compound & space group & measured & theory & calculated band gap E$_{g}$ [eV] \\
\hline
AgNbO$_{3}$ & No. 12 & AgNbO3 (phase not stated): band gap = 2.8 eV (approximate) & DFT-LDA & 1.64 \\